Calculated properties

1. CCo2GeSc [Cmcm]: DFT (r2SCAN) cell volume 249.6 Å³, number of atoms in the cell 20, volume per atom 12.48 Å³
2. F27Ge4NO2Sc4 [P1]: r2SCAN+rVV10 cell volume 544.2 Å³, number of atoms in the cell 38, volume per atom 14.32 Å³